Computed values

Nb2UK3O9 (space group #164) by r2SCAN+U => number of electrons in occupied 3p states per K atom 5.9, occupied K 3p band centre relative to the VBM -12.25 eV, number of electrons in occupied 6d states per U atom 1.6, occupied U 6d band centre relative to the VBM -3.72 eV, number of electrons in occupied 5f states per U atom 2.5, occupied U 5f band centre relative to the VBM -1.55 eV